[r2SCAN+rVV10] BaAu₂P₄ (011) covered by CuScS₂ (112̄0): work of separation per unit area = 1.11 J/m2, d_min (film–substrate) = 2.23 Å, interfacial dipole = -0.107 eV